[DFT (r2SCAN)] Ag2Hg2SiS5 in P-4: unit cell volume (Z = 2) = 462.4 Å³
[r²SCAN+D3(BJ)] ZrSnSe4 in Pmn21: unit cell volume (12 atoms) = 315.5 Å³
[DFT (r2SCAN)] Ir3Si in I4/mcm: unit cell volume (Z = 4) = 219.4 Å³
[DFT (PBE)] RbGaS2 in C2/c: unit cell volume = 489.5 Å³, number of atoms in the cell = 16
[DFT-LDA] SrLaAuSi3 in Amm2: unit cell volume (Z = 4) = 526.0 Å³
[DFT (PBE)] bilayer calcium ruthenate in I4/mmm: unit cell volume (Z = 2) = 301.1 Å³, volume per atom = 12.54 Å³
[DFT (PBEsol)] HfSn3S7Se in R3m: unit cell volume (hexagonal axes, 36 atoms) = 844.9 Å³
[MACE-MPA-0 (machine-learned potential)] Cr2AlC MAX phase in P63/mmc: unit cell volume (8 atoms) = 88.64 Å³
[hybrid DFT (HSE06)] HgCd2ZnSb4 in Pc: unit cell volume = 452.8 Å³, number of formula units Z = 2, volume per atom = 28.30 Å³
[DFT (r2SCAN)] DyB2C in P42/mbc: unit cell volume (32 atoms) = 343.0 Å³, volume per atom = 10.72 Å³
[DFT-LDA] zinc blende ZnTe: unit cell volume = 218.7 Å³, number of atoms in the cell = 8
[rev-vdW-DF2] K2ThSnSe2S2 in P2/m: unit cell volume = 235.7 Å³, number of formula units Z = 1